{"compound": "kawazulite (Bi2Te2Se)", "system": "temperature: 600, bands: hse06, carriers: electrons, doping: 19", "method": "phonons at Γ and the response to a field (r²SCAN+rVV10)", "static permittivity entered in the AMSET transport calculation": 60.2, "polar phonon effective energy ħω_eff [meV]": 18}
{"compound": "Sc2GeTe4", "space_group": "C2/m", "system": "temperature: 300, bands: hse06, carriers: holes, doping: 19", "method": "phonons at Γ and the response to a field (r²SCAN+rVV10)", "static permittivity entered in the AMSET transport calculation": 51.7, "polar phonon effective energy ħω_eff [meV]": 20}
{"compound": "Na3BP2", "space_group": "P2_1/c", "method": "phonons at Γ and the response to a field (r²SCAN)", "static permittivity entered in the AMSET transport calculation": 10.2, "polar phonon effective energy ħω_eff [meV]": 26}
{"compound": "Bi6MoO12", "space_group": "R-3", "method": "phonons at Γ and the response to a field (r²SCAN)", "static permittivity entered in the AMSET transport calculation": 77.4, "polar phonon effective energy ħω_eff [meV]": 53}
{"compound": "Ag2AlBO4", "space_group": "I-4", "method": "phonons at Γ and the response to a field (r²SCAN)", "static permittivity entered in the AMSET transport calculation": 10.1, "polar phonon effective energy ħω_eff [meV]": 51}
{"compound": "Ca3Sb2 (tricalcium diantimonide)", "space_group": "P-3m1", "system": "temperature: 900, bands: hse06, carriers: holes, doping: 19", "method": "phonons at Γ and the response to a field (r²SCAN)", "static permittivity entered in the AMSET transport calculation": 14.6, "polar phonon effective energy ħω_eff [meV]": 23}
{"compound": "Mg2ZnO3", "space_group": "Immm", "system": "temperature: 300, bands: hse06, carriers: electrons, doping: 19", "method": "phonons at Γ and the response to a field (r²SCAN)", "static permittivity entered in the AMSET transport calculation": 13.2, "polar phonon effective energy ħω_eff [meV]": 75}
{"compound": "Zn5Te4S", "space_group": "Imm2", "method": "phonons at Γ and the response to a field (r²SCAN+rVV10)", "static permittivity entered in the AMSET transport calculation": 10.3, "polar phonon effective energy ħω_eff [meV]": 29}
{"compound": "Lu2TeS2", "space_group": "Immm", "method": "phonons at Γ and the response to a field (r²SCAN+rVV10)", "static permittivity entered in the AMSET transport calculation": 13.8, "polar phonon effective energy ħω_eff [meV]": 28}